## Li₄WO₅ (I4/m, no. 87)
r2SCAN meta-GGA results
total spin moment per formula unit: 0.00 μB

## Zr₆ON (R32, no. 155)
r2SCAN meta-GGA results
total spin moment per formula unit: 0.00 μB

## LaMn2Ge2N (Cmmm)
r2SCAN meta-GGA results
total spin moment per formula unit: 0.00 μB

## CuIn5S8 (F-43m)
r2SCAN+rVV10 results
total spin moment per formula unit: 0.00 μB

## MnGa₂ (P4/mmm, no. 123)
r2SCAN meta-GGA results
total spin moment per formula unit: 0.00 μB

## SrSnGeO₅ (P-1, no. 2)
r2SCAN meta-GGA results
total spin moment per formula unit: 0.00 μB

## RaCrF₄ (I4/mcm, no. 140)
r2SCAN+U results
remark: the magnetic order is undecided
total spin moment per formula unit: 0.00 μB

## Ni2Pt2Ag5 (Immm)
HSE06 hybrid DFT results
remark: another spin order may be lower
total spin moment per formula unit: 2.73 μB